Task: estimate the PBEsol result for NiPdZn2As2 (#115).
Answer: unit cell volume 95.01 Å³ and number of atoms in the cell 6